Within PBE+U, MnFe2O4 (Imma) is found to have a unit-cell volume of 317.8 Å³ and a number of formula units Z of 4.

BaSrHf3O8 (Cm) was studied in r2SCAN+D3(BJ), where its unit-cell volume (Z = 2) equals 406.4 Å³ and its volume per atom equals 15.63 Å³.

ZrTi3C4 (Pmmm) was studied in GGA-PBEsol, where its unit cell volume (8 atoms) equals 85.21 Å³.

Within r²SCAN, SrGaO (P63/mmc) is found to have a unit cell volume (12 atoms) of 235.6 Å³ and a volume per atom of 19.63 Å³.

Within r²SCAN, Cu2ZnSnSSe3 (P1) is found to have a cell volume V (Z = 1) of 177.9 Å³.

CsScH3 (P63/mmc) was studied in r2SCAN+rVV10, where its unit cell volume equals 205.7 Å³ and its number of formula units Z equals 2.

B1 ScSb was studied in GGA-PBEsol, where its unit cell volume (8 atoms) equals 196.0 Å³ and its volume per atom equals 24.50 Å³.

NiGeS (P21/c) was studied in r²SCAN, where its cell volume equals 181.9 Å³ and its number of formula units Z equals 4.

Within r2SCAN+rVV10, Ag3Au2In5Se10 (P1) is found to have a unit cell volume (20 atoms) of 546.8 Å³ and a volume per atom of 27.34 Å³.

fct CoPt was studied in mBEEF, where its cell volume V (Z = 1) equals 25.98 Å³.

Ni2Pd2Pt2Si3 (Amm2) was studied in r²SCAN, where its unit-cell volume (Z = 2) equals 243.0 Å³ and its volume per atom equals 13.50 Å³.

Within MS0, SrLaRu2Ge2 (P4mm) is found to have a unit cell volume of 135.5 Å³ and a number of formula units Z of 1.

Within GGA-PBEsol, ZnBi2O6 (Pmn21) is found to have a conventional cell volume (18 atoms) of 240.3 Å³ and a volume per atom of 13.35 Å³.

In5PAs4 (R3m) was studied in MACE-MPA-0 (machine-learned potential), where its conventional cell volume (hexagonal axes) equals 871.8 Å³ and its number of atoms in the cell equals 30.

Within r²SCAN, Gd2B5 (P21/c) is found to have a volume of the unit cell (Z = 4) of 358.1 Å³ and a volume per atom of 12.79 Å³.

Within MACE-MPA-0 (machine-learned potential), Ni6Cu2SnPb11 (Pm) is found to have a unit cell volume (20 atoms) of 448.8 Å³.

3C-Ag was studied in GGA-PBEsol, where its unit cell volume (4 atoms) equals 66.75 Å³.

chalcopyrite ZnGeAs2 (I-42d) was studied in r²SCAN, where its cell volume V (Z = 4) equals 359.5 Å³.

Within DFT-LDA, AlGaTeSe2 (Cm) is found to have a unit cell volume (Z = 2) of 243.6 Å³.

Within r²SCAN, AuCuFe2O4 (P-6m2) is found to have a conventional cell volume (8 atoms) of 94.85 Å³.

Within PET-OMat-S (machine-learned potential), CsRbSnI6 (P4/nmm) is found to have a conventional cell volume (Z = 2) of 859.1 Å³.

Within GGA-PBE, Pd8PtSe (Cmmm) is found to have a volume of the conventional unit cell of 641.2 Å³, a number of formula units Z of 4 and a volume per atom of 16.03 Å³.

Within r²SCAN, Rh3O5(OH) (Pmn21) is found to have a unit cell volume (Z = 2) of 189.6 Å³.

Ti6CO2 (P-31m) was studied in GGA-PBEsol, where its unit-cell volume equals 108.8 Å³ and its number of formula units Z equals 1.